Ba4Mg3Ga (space group P4/mmm) by r2SCAN => resistivity times mean free path along worst axis 32.9 ×10⁻¹⁶ Ω m²
Sc4CoPt3 (space group Pmmm) by r2SCAN => resistivity times mean free path along worst axis 68.7 ×10⁻¹⁶ Ω m²
Ca8Pd2Au (space group Cm) by r2SCAN => resistivity times mean free path along worst axis 29.3 ×10⁻¹⁶ Ω m²
rhombohedral Sc₃Cu₂Al₇ (space group R-3m) by r2SCAN => resistivity times mean free path along worst axis 21.1 ×10⁻¹⁶ Ω m²
orthorhombic Y₂Au₃Al₅ (space group Cmc2₁) by r2SCAN => resistivity times mean free path along worst axis 124 ×10⁻¹⁶ Ω m²
tetragonal CaMgPd₂ (space group P4/mmm) by r2SCAN => resistivity times mean free path along worst axis 24.2 ×10⁻¹⁶ Ω m²
tetragonal CaPdCuP₂ (space group I-4m2) by r2SCAN => resistivity times mean free path along worst axis 19.4 ×10⁻¹⁶ Ω m²
monoclinic CoGa (space group P2₁) by r2SCAN => resistivity times mean free path along worst axis 53.5 ×10⁻¹⁶ Ω m²
orthorhombic HfCo₂SiC (space group Cmcm) by r2SCAN => resistivity times mean free path along worst axis 53.8 ×10⁻¹⁶ Ω m²
ZrRhIrIn (space group I-4m2) by r2SCAN => resistivity times mean free path along worst axis 106 ×10⁻¹⁶ Ω m²
orthorhombic In₇Sn₅ (space group Pmm2) by r2SCAN => resistivity times mean free path along worst axis 11.4 ×10⁻¹⁶ Ω m²
tetragonal CaSc₃Pt₄ (space group P4/mmm) by r2SCAN => resistivity times mean free path along worst axis 9.51 ×10⁻¹⁶ Ω m²